DFT results

Interstitial H in BaAlNbO5 (C2/c) was studied in HSE, where its (+/0) thermodynamic transition level above the valence band edge equals 4.01 eV, its (+/0) thermodynamic transition level below the conduction band edge equals 0.47 eV, its (0/-) thermodynamic transition level above the valence band edge equals 4.31 eV and its (0/-) thermodynamic transition level below the conduction band edge equals 0.17 eV.

yttrium chromium borate (R32, rhombohedral) was studied in r2SCAN+U and HSE06, where its single-crystal elastic constant C11 equals 383 GPa, its single-crystal elastic constant C12 equals 177 GPa, its single-crystal elastic constant C13 equals 117 GPa, its single-crystal elastic constant C33 equals 234 GPa, its single-crystal elastic constant C44 equals 67.7 GPa and its single-crystal elastic constant C14 equals 42.9 GPa.

iron carbodiimide (R3̄m, rhombohedral) (on the lattice of MnCN2) was studied in PBEsol+DMFT, where its maximum long-time d-shell magnetic moment in the paramagnetic phase equals 3.809 μB and its max. instantaneous d moment equals 3.836 μB.

SrHfPd2 (P4/mmm) was studied in r²SCAN, where its V/N equals 22 Å³ per atom.

Within PET-OMat-S (machine-learned potential), Al₂Cu₃Pd₄ (P3̄m1, trigonal) is found to have a wavenumber of the lowest-lying optical phonon at the Brillouin zone centre (negative if imaginary) of 80.17 cm-1.

Within GGA-PBEsol, GaO₈V₃ (Cm, monoclinic) (spins alternating (010) planes) is found to have an electronic DOS in a window of about ±0.4 eV centered on the Fermi energy of 0.313 states/eV per atom, a highest spin magnetic moment among all atomic sites of 0.874 μB and a relative energy vs. FM start of 6.37 meV per V atom.

Within CAM-B3LYP, As₃BiMg₄Rb₄ (I4mm, tetragonal) (remark: doubtful: it includes the strain energy of another functional's geometry) is found to have a formation energy referenced to the P4/nmm phases of RbMgAs and RbMgBi of 15.33 meV per atom.

InAl2S3 (C2/m) was studied in rVV10, where its wavenumber of the lowest-lying optical phonon at the Brillouin zone centre (negative if imaginary) equals 56.65 cm-1.